DFT results

Q: What does DFT (r2SCAN) give for monoclinic MgZn3S4(001) surface [Pm] (outermost layer ZnS, subsurface ZnS and ZnS, from the bulk band edges)?
A: The surface electron affinity is 3.66 eV.

Task: estimate the DFT (r2SCAN) result for monoclinic NaSmP2S6 [P21/c].
Answer: electron density of states mass 4.8 m_e, effective density of conduction states at 300 K 2.6e+20 per cm³, distance to the next conduction band 0.00 eV, hole mass 2.4 m_e, hole density of states mass 5.2 m_e and effective density of valence states at 300 K 3e+20 per cm³

Q: What does DFT (r2SCAN) give for trigonal CsCrOsO6 [P312]?
A: The largest spin moment within a sphere is 1.98 μB.

Q: What does r²SCAN+rVV10 give for amorphous In71Zn18Ga11 oxide (remark: a learned potential made the glass)?
A: The density is 6.633 g/cm³, the Young's modulus is 108.578 GPa, the mean coordination of the cations is 5.305, the mean bond length is 2.116 Å and the formation energy is -1.769 eV/atom.

Q: What does DFT (PBEsol) give for trigonal Sc3InGa2N6 [P3m1] (remark: doubtful)?
A: The mean electronic relative permittivity is 10.30 and the long-wavelength refractive index (mean over directions) is 3.210.

Task: estimate the r²SCAN+rVV10 result for trigonal CsTi3Pb2Bi3 [P-3m1] (remark: the magnetic order is undecided).
Answer: largest atomic moment 0.72 μB, magnetisation 0.10 T, size of the spin polarisation at Fermi level 38 % and lead of parallel spins over the best other order 1 meV per magnetic atom

Q: What does r²SCAN+U give for trigonal PbInCrF6 [P-31c]?
A: The site moments (Cr) is 2.42 μB.

Task: estimate the DFT (r2SCAN) result for monoclinic Y3Ir2Si4 [C2/m].
Answer: absorption of a small sphere in water (400 to 700 nm) 19 μm²/μm³ and absorption of a small sphere in water (700 to 1350 nm) 6.3 μm²/μm³